Calculated properties

BiAlO3 [C2/m], (001) biaxial strain, ε = -1%
functional: r²SCAN
absorption edge at α = 10 μm⁻¹: 3.709 eV
reflectivity R(λ = 589 nm): 16.75 %
RI at 589 nm: 2.385
absorption index k at 589 nm: 0.000
RI at 193 nm: 1.993
absorption index k at 193 nm: 1.294

K6OSe2 [P-3m1], shear strain of +1.5% between the [1-100] and [0001] directions
functional: GGA-PBEsol
absorption edge at α = 10 μm⁻¹: 2.953 eV
reflectivity R(λ = 589 nm): 14.71 %
RI at 589 nm: 2.237
absorption index k at 589 nm: 0.115
RI at 193 nm: 1.153
absorption index k at 193 nm: 1.284